Compound; Space group; System; Method; Remark; Result
GeH3Cl; Cmc21; at 1 GPa; HSE06+D3; -; calculated direct band gap 6.179 eV
YLu; P-3m1; 2 + 2 superlattice; r²SCAN; -; DOS within ~0.4 eV of EF 1.543 states/eV per atom
TeSe2; #166; -; r2SCAN+D3(BJ); -; V/N 28 Å³/atom
HfZrO4; #2; Hf interstitial; r2SCAN with HSE06 band edges; further charges may be stable; "number of unpaired electrons per defect of charge +4 0.00; number of unpaired electrons per defect of charge +3 1; number of unpaired electrons per defect of charge +2 0.00; number of unpaired electrons per defect of charge +1 1; number of unpaired electrons per defect of charge 0 0.00"